compound & space group & theory & remark & result \\
\hline
Sn$_7$S$_2$Se$_5$ & C2/m & PBEsol & - & unit-cell volume (Z = 2) 715.9 Å³; volume per atom 25.57 Å³ \\
ZnSc$_2$Se$_4$ & Pnma & r2SCANh & - & unit-cell volume 664.7 Å³; number of atoms in the cell 28; volume per atom 23.74 Å³ \\
WAl & Cmme & optB86b-vdW & - & unit-cell volume 125.7 Å³; number of atoms in the cell 8 \\
Pt5Cu4 & P-3m1 & r²SCAN & - & unit-cell volume (Z = 1) 124.3 Å³; volume per atom 13.81 Å³ \\
CrVO4-type VPO$_4$ & Cmcm & r2SCAN+U+rVV10 & - & unit-cell volume 254.6 Å³; number of formula units Z 4 \\
PtSi3C3Sn & Pm & r²SCAN & - & unit-cell volume (8 atoms) 109.3 Å³ \\
Rb$_3$PO$_3$S & R3c & r²SCAN & - & unit-cell volume (hexagonal axes, 48 atoms) 1110 Å³; volume per atom 23.13 Å³ \\
KBaSeBr & P4/mmm & PET-OMAD-S (machine-learned potential) & - & unit-cell volume (Z = 1) 139.9 Å³ \\
Pb4Ti2Ta2O13 & Imm2 & r²SCAN & - & unit-cell volume 572.9 Å³; number of atoms in the cell 42 \\
CaZrPb$_2$O$_6$ & F-43m & HSE06 & - & unit-cell volume (40 atoms) 575.6 Å³ \\
In$_2$Al$_2$Ga$_2$Te$_5$Se & Cm & rev-vdW-DF2 & - & unit-cell volume 760.4 Å³; number of atoms in the cell 24 \\
VPt$_5$ & P4/mmm & PET-OMat-S (machine-learned potential) & - & unit-cell volume (6 atoms) 91.06 Å³ \\
Au$_5$Cu$_3$Ni & Fmm2 & EAM (force field) & - & unit-cell volume (Z = 4) 530.8 Å³; volume per atom 14.74 Å³ \\
CsSc$_4$B$_6$O$_2$ & R-3m & r2SCAN+rVV10 & - & unit-cell volume (hexagonal axes, 39 atoms) 459.0 Å³ \\
rutile-type RuO$_2$ & - & vdW-DF2 & - & unit-cell volume 68.46 Å³; number of formula units Z 2 \\
NiGe$_2$ & Fm-3m & PBEsol & - & unit-cell volume (Z = 4) 182.1 Å³ \\
BiTeBr & P3m1 & HSE06+D3 & - & unit-cell volume 98.73 Å³; number of formula units Z 1 \\
CaRu$_2$P$_2$ & I4/mmm & r2SCAN+rVV10 & - & unit-cell volume (Z = 2) 159.1 Å³ \\
MgCd$_3$Zn$_2$Te$_6$ & Cm & r²SCAN & - & unit-cell volume (Z = 2) 784.3 Å³ \\
NbSi6C7 & R3m & r2SCAN+rVV10 & - & unit-cell volume (hexagonal axes) 455.8 Å³; number of atoms in the cell 42 \\
Zr3ZnP & Cmcm & HSEsol & doubtful: it relaxed to a cell whose proportions differ from the given one's by over 8% & unit-cell volume (20 atoms) 392.6 Å³ \\
Ga$_4$NP$_3$ & P-4m2 & r²SCAN & - & unit-cell volume (Z = 1) 141.7 Å³ \\
Ni$_2$HgGa & P4$_2$/mmc & PBEsol & - & unit-cell volume 215.9 Å³; number of atoms in the cell 16; volume per atom 13.50 Å³ \\
fcc Ca & Fm-3m & MACE-MPA-0 (machine-learned potential) & - & unit-cell volume 170.5 Å³; number of atoms in the cell 4 \\
ScTi$_2$Ga$_4$ & I4/mmm & r²SCAN & - & unit-cell volume 235.5 Å³; number of atoms in the cell 14; volume per atom 16.82 Å³ \\
Na$_2$CoH$_5$ & P4/mmm & r²SCAN & - & unit-cell volume 81.84 Å³; number of formula units Z 1 \\
ScTaSbP & P-6m2 & PET-OMat-S (machine-learned potential) & - & unit-cell volume (Z = 2) 159.7 Å³ \\
L10 NiPd & P4/mmm & MEAM (force field) & - & unit-cell volume 26.24 Å³; number of formula units Z 1 \\
B1 MgO & - & PBEsol+D3 & - & unit-cell volume (8 atoms) 73.62 Å³; volume per atom 9.202 Å³ \\
PbO$_2$ & I4$_1$/amd & r²SCAN & - & unit-cell volume (12 atoms) 193.3 Å³; volume per atom 16.11 Å³ \\
Si$_2$B$_2$O$_7$ & C2 & PBE & - & unit-cell volume 266.4 Å³; number of formula units Z 2 \\
Zn$_3$Mg$_2$S$_4$Se & I-4m2 & PBEsol & - & unit-cell volume 422.3 Å³; number of atoms in the cell 20; volume per atom 21.12 Å³ \\